Calculated properties

Cu₆Pd₂Ni in C2/m, No. 12 | r²SCAN | energy above the ground-state hull: 45 meV atom⁻¹ | atomisation energy per atom: 4.07 eV atom⁻¹ | density of states at the Fermi energy: 0.36 per eV per atom | band-structure Sommerfeld coefficient γ_band: 7.56 mJ/(mol K²) | theoretical density: 9.90 g/cc
CaNiAl in Pbcm | r²SCAN | energy above the ground-state hull: 66 meV atom⁻¹ | atomisation energy per atom: 3.83 eV atom⁻¹ | density of states at the Fermi energy: 0.43 per eV per atom | band-structure Sommerfeld coefficient γ_band: 3.06 mJ/(mol K²) | theoretical density: 3.65 g/cc